Calculated properties

With HSE06, we obtain for H_i-Re_W in 2H-WS2 in P63/mmc, #194 a metastable Ec − ε(2+/+) of 1.24 eV and a metastable Ec − ε(+/0) of 1.30 eV.